Task: estimate the PET-OMat-S (machine-learned potential) result for BaSrCa8 (P4/m).
Answer: unit-cell volume 452.6 Å³ and number of formula units Z 1

Task: estimate the DFT (r2SCAN) result for Na2InLaIBr5 (P1).
Answer: unit cell volume 360.4 Å³, number of atoms in the cell 10 and volume per atom 36.04 Å³

Q: What does PET-MAD-S 1.6 (machine-learned potential) give for Na2LaYSe4 (P2/m)?
A: The cell volume (8 atoms) is 215.4 Å³.

Q: What does r2SCAN+rVV10 give for YVS3 (C2/m)?
A: The unit-cell volume (20 atoms) is 422.4 Å³.

Q: What does DFT (r2SCAN) give for BiTaO4 (Cmc21)?
A: The conventional cell volume is 334.0 Å³ and the number of atoms in the cell is 24.

Q: What does r2SCAN+rVV10 give for L12 TiRh3?
A: The cell volume V is 55.24 Å³ and the number of atoms in the cell is 4.

Q: What does PBE+D3(BJ) give for ZnO (F-43m)?
A: The volume of the conventional unit cell is 96.96 Å³ and the number of atoms in the cell is 8.

Q: What does r2SCAN+rVV10 give for PbO (P213)?
A: The conventional cell volume (Z = 4) is 151.8 Å³.

Task: estimate the DFT (PBEsol) result for C40 NbSi2 (P6422).
Answer: conventional cell volume (9 atoms) 129.5 Å³

Q: What does r2SCAN+U give for CdFeO3 (Pnma)?
A: The unit cell volume is 212.2 Å³ and the number of formula units Z is 4.

Q: What does DFT (PBE) give for HgAl2O4 (I-4)?
A: The cell volume is 198.8 Å³, the number of atoms in the cell is 14 and the volume per atom is 14.20 Å³.

Q: What does DFT (r2SCAN) give for Hf3IrSi3 (C2/m)?
A: The unit cell volume is 465.1 Å³ and the number of atoms in the cell is 28.

Task: estimate the DFT (r2SCAN) result for Pr3Ni2Ga2 (Pbcm).
Answer: unit cell volume 610.1 Å³, number of formula units Z 4 and volume per atom 21.79 Å³

Q: What does r2SCAN+D3(BJ) give for MoW3Te8 (Cm)?
A: The unit-cell volume (48 atoms) is 1250 Å³ and the volume per atom is 26.03 Å³.

Task: estimate the PET-MAD-S 1.6 (machine-learned potential) result for Ti2MoAu (P4/mmm).
Answer: volume of the conventional unit cell (4 atoms) 64.84 Å³

Task: estimate the DFT (PBE) result for Tl2Cu2SnS4 (Ibam).
Answer: unit cell volume (36 atoms) 856.1 Å³

Q: What does MACE-MPA-0 (machine-learned potential) give for Zr3Ti2N5 (C2/m)?
A: The unit cell volume is 225.4 Å³ and the number of formula units Z is 2.

Q: What does rVV10 give for Bi4SeS2 (R-3m)?
A: The volume of the conventional unit cell (hexagonal axes) is 633.9 Å³, the number of atoms in the cell is 21 and the volume per atom is 30.19 Å³.

Task: estimate the DFT (PBEsol) result for Ca2PbZrO6 (Fm-3m) (remark: doubtful).
Answer: cell volume 564.7 Å³, number of atoms in the cell 40 and volume per atom 14.12 Å³

Task: estimate the PET-OMat-S (machine-learned potential) result for Fe2Te (C2/m).
Answer: unit-cell volume (24 atoms) 405.1 Å³

Q: What does SevenNet-l3i5 (machine-learned potential) give for A15 V3Sb?
A: The cell volume V (8 atoms) is 120.2 Å³.

Task: estimate the DFT (PBEsol) result for zinc-blende CuCl.
Answer: cell volume (Z = 4) 148.5 Å³ and volume per atom 18.57 Å³

Task: estimate the DFT (PBEsol) result for niggliite (PtSn).
Answer: unit cell volume 80.17 Å³, number of atoms in the cell 4 and volume per atom 20.04 Å³

Q: What does DFT (r2SCAN) give for perovskite-type RbNbO3 (Amm2)?
A: The cell volume (10 atoms) is 138.0 Å³ and the volume per atom is 13.80 Å³.

Q: What does PET-OMat-S (machine-learned potential) give for Ge2Sn2SeTe3 (P4/mmm)?
A: The unit cell volume is 230.8 Å³, the number of atoms in the cell is 8 and the volume per atom is 28.85 Å³.

Q: What does r2SCAN+rVV10 give for VSe5 (P-1)?
A: The conventional cell volume is 286.8 Å³ and the number of atoms in the cell is 12.

Task: estimate the DFT (r2SCAN) result for Ca2Ga2TeO8 (C2/m).
Answer: volume of the unit cell 328.1 Å³ and number of formula units Z 2

Q: What does DFT (PBE) give for CsLa2F7 (C2/c)?
A: The volume of the unit cell is 742.0 Å³ and the number of atoms in the cell is 40.

Q: What does SevenNet-l3i5 (machine-learned potential) give for Ti3Ta3C4Si2 (P3m1)?
A: The conventional cell volume is 150.9 Å³ and the number of formula units Z is 1.

Task: estimate the DFT-LDA result for PtS2 (P63mc).
Answer: volume of the unit cell (Z = 2) 109.1 Å³

Q: What does PBE+D3(BJ) give for Ga2TeSe (P-6m2)?
A: The volume of the unit cell is 217.8 Å³ and the number of formula units Z is 2.

Task: estimate the DFT-LDA result for CoNi2Sb3 (R-3c).
Answer: conventional cell volume (hexagonal axes) 581.4 Å³ and number of formula units Z 6